Calculated properties

thorium monosilicide (space group Fm-3m, no. 225); DFT-r2SCAN; magnetic moment per formula unit: 0.00 μB
L12 Fe3Ga (space group Pm-3m, no. 221); HSE03; magnetic moment: 8.48 μB/formula unit
Au3InO6 (space group C2/m, no. 12); DFT-r2SCAN; magnetic moment: 0.00 μB/formula unit
Zr6AlTe (space group Cmcm); DFT-r2SCAN; total magnetic moment: 0.00 μB/formula unit
CrAu5 (space group Cmmm, no. 65); HSEsol; magnetic moment: 0.00 μB per formula unit
Ce2S2Te (space group I4/mmm, no. 139); PBEsol+SOC (remark: another spin order may be lower); total spin moment: 1.90 μB per formula unit
AgCd2AlS4 (space group I-42m); DFT-r2SCAN; total magnetic moment per formula unit: 0.00 μB
ErPt (space group Pnma, no. 62); TASK (remark: other calculations of this phase find no net moment); total magnetic moment per formula unit: 2.85 μB
BeSiS3 (space group Pmna, no. 53); DFT-r2SCAN; total spin moment: 0.00 μB/formula unit
Sr2InTcO6 (space group P21/c); DFT-r2SCAN; total magnetic moment per formula unit: 2.0 μ_B
C14 YbOs2; DFT-r2SCAN; total magnetic moment per formula unit: 0.43 μ_B
Sr2Fe2N3 (space group C2/c, no. 15); DFT-PBE; magnetic moment: 0.00 μB/formula unit
YTiFe10 (space group Pmmm); DFT-r2SCAN; magnetic moment: 23.14 μB per formula unit
Pb7Sn8NbTe16 (space group Cm, no. 8); r²SCANh; net magnetic moment: 3.00 μB per formula unit
LaZnTl (space group P63/mmc, no. 194); DFT-r2SCAN; net magnetic moment: 0.00 μB per formula unit
half-Heusler ZrPtPb; DFT-r2SCAN; total magnetic moment: 0.00 μB per formula unit
NbGa3B2 (space group P-1, no. 2); DFT-r2SCAN; magnetic moment: 0.00 μB per formula unit
Ti2MoCr (space group Cmmm, no. 65); DFT-r2SCAN; total magnetic moment: 0.00 μB per formula unit
Cs2Ga2Se5 (space group C2/c, no. 15); DFT-PBE; total magnetic moment: 0.00 μB per formula unit
FeSb2O6 (space group P42/mnm, no. 136); DFT-r2SCAN; magnetic moment: 4.13 μB per formula unit
Be2(BO3)(OH) (space group C2, no. 5); r²SCAN+rVV10; magnetic moment: 0.00 μB per formula unit
MnPd7 (space group Fm-3m, no. 225); DFT (LDA) (remark: not the ground state); magnetic moment: 5.34 μB per formula unit
YRhBi2 (space group P4/nmm, no. 129); r²SCAN+rVV10; net magnetic moment: 0.41 μB/formula unit
Na2CoTe2F (space group P-3m1, no. 164); r²SCAN+rVV10; total magnetic moment per formula unit: 0.00 μB